Calculated properties

Calculations on SnO2 (P42/nmc) with MACE-MPA-0 (machine-learned potential) yield a cell volume V of 70.60 Å³ and a number of atoms in the cell of 6. Calculations on anti-ThCr2Si2-type Gd2BiO2 with r2SCAN meta-GGA yield a cell volume V of 208.4 Å³, a number of formula units Z of 2 and a volume per atom of 20.84 Å³. With r2SCAN meta-GGA, we obtain for HfWN2 (P-6m2, No. 187) a cell volume V of 88.14 Å³ and a number of atoms in the cell of 8. Calculations on HgTiO3 (C2/m, No. 12) with r2SCAN meta-GGA yield a cell volume V of 276.8 Å³ and a number of formula units Z of 4. With r2SCAN+SOC, we obtain for CaSnPbTe3 (Imm2) a cell volume V of 401.5 Å³ and a number of atoms in the cell of 12. Calculations on MgZn4Te5 (I-4m2) with HSE06 hybrid DFT yield a cell volume V (20 atoms) of 598.5 Å³. Calculations on TiF4 (P-1, No. 2) with r2SCAN+rVV10 yield a cell volume V of 128.3 Å³ and a number of formula units Z of 2. Calculations on Hg4Se3S (P-43m, No. 215) with PET-OMat-S (machine-learned potential) yield a cell volume V of 238.7 Å³, a number of formula units Z of 1 and a volume per atom of 29.84 Å³. With DFT (PBEsol), we obtain for TlGaPAs (Pmm2, No. 25) a cell volume V of 98.98 Å³ and a number of atoms in the cell of 4. Calculations on Ag2ZnSiS2Te2 (Fmm2, No. 42) with HSE06 hybrid DFT yield a cell volume V (32 atoms) of 815.1 Å³ and a volume per atom of 25.47 Å³. Calculations on Ti3VO6 (R3, No. 146) with r2SCAN+rVV10 yield a cell volume V (hexagonal axes, 30 atoms) of 306.9 Å³ and a volume per atom of 10.23 Å³. Calculations on Ba2RhSn6 (P-3m1) with r2SCAN meta-GGA yield a cell volume V (9 atoms) of 255.6 Å³. Calculations on As2Se2S (Cm) with HSE06+D3 yield a cell volume V (10 atoms) of 233.2 Å³ and a volume per atom of 23.32 Å³. Calculations on Ag2TeS3 (Cc, No. 9) with DFT (PBE) yield a cell volume V of 592.6 Å³, a number of formula units Z of 4 and a volume per atom of 24.69 Å³. Calculations on ScAgCrWO8 (I-4m2) with HSE06 hybrid DFT yield a cell volume V (24 atoms) of 320.5 Å³ and a volume per atom of 13.35 Å³. Calculations on ordered Cs0.5K0.5AgF3 (I422, No. 97) with SevenNet-l3i5 (machine-learned potential) (remark: doubtful) yield a cell volume V (20 atoms) of 351.5 Å³. With r2SCAN-L, we obtain for Hf2VB6 (P6/mmm, No. 191) a cell volume V (Z = 1) of 83.52 Å³. With MACE-MPA-0 (machine-learned potential), we obtain for TiPdSn (P63/mmc) a cell volume V (Z = 2) of 105.1 Å³. With r2SCAN+U, we obtain for Na3VSi4O11·H2O (P-1) a cell volume V (44 atoms) of 520.1 Å³. Calculations on Ti3Rh2Cu2Al (Pmm2, No. 25) with MACE-MPA-0 (machine-learned potential) yield a cell volume V of 117.3 Å³ and a number of atoms in the cell of 8. With r2SCAN+rVV10, we obtain for ZnC4O4 (I-4, No. 82) a cell volume V (Z = 2) of 197.8 Å³. Calculations on Ni2GaAl (P4/mmm) with MACE-MPA-0 (machine-learned potential) yield a cell volume V of 48.77 Å³ and a number of formula units Z of 1. Calculations on PbGeF6 (R-3m) with r2SCAN meta-GGA yield a cell volume V (hexagonal axes, 24 atoms) of 306.7 Å³. Calculations on WMoSSe3 (Pmn2_1, No. 31) with r2SCAN+rVV10 yield a cell volume V of 240.4 Å³ and a number of formula units Z of 2. With r2SCAN+rVV10, we obtain for Na4PaNp3Se8 (R-3m, No. 166) a cell volume V (hexagonal axes) of 1258 Å³ and a number of atoms in the cell of 48. Calculations on In5Cu (P-3m1, No. 164) with DFT (PBEsol) yield a cell volume V of 138.0 Å³ and a number of atoms in the cell of 6. With r2SCAN meta-GGA, we obtain for V7Pt (I4/mmm, No. 139) a cell volume V (16 atoms) of 213.3 Å³ and a volume per atom of 13.33 Å³. Calculations on Pd2NiIn (P4/mmm, No. 123) with DFT (PBEsol) yield a cell volume V of 58.76 Å³ and a number of atoms in the cell of 4. Calculations on MgCd2Al (Cmcm, No. 63) with PET-OMAD-S (machine-learned potential) yield a cell volume V (Z = 4) of 320.2 Å³ and a volume per atom of 20.01 Å³. Calculations on PdAu5 (Cmmm, No. 65) with PET-OMat-S (machine-learned potential) yield a cell volume V (12 atoms) of 209.3 Å³. Calculations on SnAs2Te4 (R-3m, No. 166) with r2SCAN+rVV10 yield a cell volume V (hexagonal axes, 21 atoms) of 610.9 Å³. With r2SCAN meta-GGA, we obtain for CuAlTiS4 (Imma, No. 74) a cell volume V of 494.8 Å³ and a number of formula units Z of 4.